With r2SCAN+rVV10, we obtain for orthorhombic RaAg2SnSe4 in I222 an electron mass (along a) of 0.19 m_e, an electron mass (along b) of 0.29 m_e and an electron mass (along c) of 0.41 m_e.
Calculations on AuF3 in P6322 with r2SCAN+D3(BJ)+SOC yield a theoretical band gap of 0.00 eV.